DFT results

Q: What does DFT-PBEsol give for tetragonal Be1 Ge1 Na2 Se4 [I$\bar{4}$]?
A: The enthalpy of formation is -0.74 eV per atom.

Task: estimate the DFT-r2SCAN result for monoclinic H1 O4 Rb1 Si1 Sr1 [P2$_1$].
Answer: V$_{zz}$(Si) 3.92 ×10²¹ V/m² and silicon electric field gradient (EFG) asymmetry parameter 0.29

Task: estimate the DFT-HSE06 result for a Be-on-B substitution in rhombohedral B2 Ba2 Mg1 O6 [R$\bar{3}$m] (remark: further charges may be stable).
Answer: transition level ε(0/-) measured from the VBM 0.76 eV and transition level ε(0/-) measured down from the CBM 5.84 eV

Q: What does DFT-r2SCAN give for rhombohedral BaMgAg$_2$ intermetallic [R3m]?
A: The electronic DOS at the Fermi energy is 0.53 per eV per atom.

Task: estimate the r2SCAN+rVV10 result for Si$_{30.2}$La$_{9.5}$O$_{31.3}$N$_{28.9}$ glass (remark: a learned potential made the glass).
Answer: Cahill–Pohl κ$_{min}$ at 300 K 1.1 W/(m·K), high-temperature limit of the Cahill-Pohl minimum thermal conductivity 1.3 W/(m·K), compressional wave velocity 6.19 km/s and transverse sound velocity v$_t$ 3.40 km/s

Q: What does DFT-r2SCAN give for tetragonal Ba$_4$Sr$_3$In intermetallic [P4/mmm]?
A: The average volume per atom is 56.3 A^3/atom.

Task: estimate the DFT-r2SCAN result for lithium niobate-type MgTiO$_3$ (-1% strain applied along the [0001] axis).
Answer: average lateral strain 0.221 %

Task: estimate the DFT-r2SCAN result for ScZrFeCo [P4mm].
Answer: ε″ (interband, 3 eV) 19 and ε″ (interband, 5 eV) 12

Q: What does r2SCAN+rVV10 with HSE06 band edges give for Pnma PdSi(111) on top of P2$_1$/m V$_2$O$_5$(001) (remark: this method failed a lab check: a barrier's change between two metals on one substrate)?
A: The n-type Schottky barrier height is 0.285 eV and the p-type Schottky barrier height is 2.55 eV.

Q: What does DFT-HSE06 give for N substituting for C (site 1 of 3) in Zr4NbC5 [R-3m] (2.86% N)?
A: The density of states within about 0.4 eV of the Fermi energy is 0.184 states/eV per atom.

Task: estimate the DFT-r2SCAN result for Ca8CuAg2 [Cm].
Answer: average Bader charge of Ca 1.03 e, average Bader charge of Cu -2.73 e and average Bader charge of Ag -2.75 e

Task: estimate the DFT-r2SCAN result for cubic manganese niobium oxide MnNb$_3$O$_4$ [Pm$\bar{3}$n] (remark: the magnetic order is undecided).
Answer: max. atomic moment 3.55 μ_B, μ_0M_s 0.00 T and absolute DOS spin polarization at E$_F$ 0.00 %